Computed values

Crystal & Symmetry & Case & Theory & Remark & Result \\
\hline
Li$_{3}$Er$_{2}$YSe$_{6}$ & #12 & - & r²SCAN & 4f levels left out & energy above the convex hull 0.0 meV/atom; volumetric mass density 5.56 g/cc \\
Sc2MgFeC & P4/mmm & - & r²SCAN & - & (ρλ)_max (worst transport axis) 37.6 ×10⁻¹⁶ Ω m² \\
amorphous Si2N2O & - & N on O's site & HSE & this method failed its lab check in oxides; a learned potential made the glass & σ[ε(+1/0)] over sites, level referenced to the VBM 0.74 eV; σ[ε(0/-1)] over sites, level referenced to the VBM 0.38 eV \\
La$_{2}$RhIn$_{8}$ & #123 & - & r²SCAN & - & average net Bader charge per La atom 1.23 e; average net Bader charge per Rh atom -0.99 e; average net Bader charge per In atom -0.18 e \\
RuNi$_{3}$Si$_{4}$ & #146 & point defect v$_{Si}^{×}$ (next to 6 Ni, 1 Ru and 6 Si), 32 atoms/cell & r²SCAN & - & mean outward relaxation of the nearest neighbours around the defect -0.009 Å; maximum host-atom displacement Δr$_{max}$ 0.110 Å \\
hafnium dodecaboride & #225 & - & r²SCAN & - & ε′(633 nm) -2.0; ε″(633 nm) 2.9 \\
TcI2Cl2 & Immm & - & r²SCAN+rVV10 shifted to the HSE06 gap & - & long-wavelength refractive index 2.74; electronic dielectric constant 7.49; refractive index at 589 nm 3.57; optical anisotropy Δn in the long-wavelength limit 0.431; birefringence at 589 nm 0.921; direct absorption edge (α = 1 μm⁻¹) 1.94 eV \\
AgAuIn$_{2}$O$_{4}$ & #187 & at a temperature of 600 K & r²SCAN & - & phonon frequency at which cumulative κ$_{lat}$ reaches 50% of the total 50 1/cm; phonon frequency at which cumulative κ$_{lat}$ reaches 90% of the total 172 1/cm \\
K5NpS6 & C2/m & - & HSE & - & calculated minimum direct band gap 1.83 eV; calculated E$_{g}$ (with SOC) 1.46 eV; calculated SOC-corrected minimum direct gap 1.53 eV \\
cubic Fe(100) grown on tetragonal GeO$_{2}$(100) & - & - & r²SCAN+rVV10 & this method failed a lab check: work of separation & work of separation 2.36 J/m2 \\
BaSn$_{2}$Te$_{3}$ & #15 & - & r²SCAN+rVV10 & - & E$_{form}$ -0.8 eV atom⁻¹ \\
Ba$_{3}$Ti$_{3}$O$_{8}$ & #2 & - & r²SCAN+U & - & Ba 5p electron count per atom (filled states) 5.9; Ba 5p-band center vs. VBM (occupied states) -13.04 eV; Ti 3d electron count per atom (filled states) 2.1; Ti 3d-band center vs. VBM (occupied states) -4.67 eV; O 2p electron count per atom (filled states) 5.0; O 2p-band center vs. VBM (occupied states) -4.66 eV \\